Calculated properties

Crystal & Symmetry & Case & Theory & Result \\
\hline
MgCu$_2$In$_2$S$_5$ & Cm & +3% isotropic strain within the (010) plane & r2SCAN & longest In–neighbour distance in the first coordination sphere 2.559 Å; relative change in the (010) interplanar spacing -2.216 % \\
In4PAsSb2 & Pmm2 & at 3 GPa & r2SCAN & longest In–neighbour distance in the first coordination sphere 2.756 Å; volume change -4.987 % \\